{"compound": "Mn5SiP3", "space_group": "C2/c, monoclinic", "method": "GGA-PBE", "unit-cell volume (36 atoms) [Å³]": 459.4}
{"compound": "YInCu2Te4", "space_group": "P2/m, monoclinic", "method": "MACE-MPA-0+D3(BJ) (machine-learned potential)", "conventional cell volume (8 atoms) [Å³]": 213.9}
{"compound": "bismuth niobate", "space_group": "I4_1/a, tetragonal", "method": "MACE-MPA-0 (machine-learned potential)", "unit cell volume (24 atoms) [Å³]": 330.5, "volume per atom [Å³]": 13.77}
{"compound": "SrPd4P2", "space_group": "Cmmm, orthorhombic", "method": "r²SCAN", "volume of the conventional unit cell (14 atoms) [Å³]": 235.8}